Computed values

## AlZrRh₂ (space group #123)
r2SCAN results
energy of formation: -1.0 eV per atom

## Si₄B₃₀As₄P (space group #2)
r2SCAN+rVV10 results
energy of formation: -0.2 eV per atom

## HfZrRu2P2 (space group P-4m2)
SCAN+rVV10 results
energy of formation: -0.7 eV per atom

## GeN₂I₂ (space group #12)
r2SCAN+rVV10 results
energy of formation: -0.2 eV per atom

## Ni₂PtRuGe₂ (space group #99)
SevenNet-0 (machine-learned potential) results
energy of formation: -0.3 eV per atom

## MoCd₂LiF₈ (space group #65)
r2SCAN+U results
energy of formation: -2.7 eV per atom

## Ba5Ir2 (space group C2/c)
r2SCAN results
energy of formation: -0.2 eV per atom

## IBrCl₂ (space group #2)
r2SCAN+D3(BJ) results
energy of formation: -0.4 eV per atom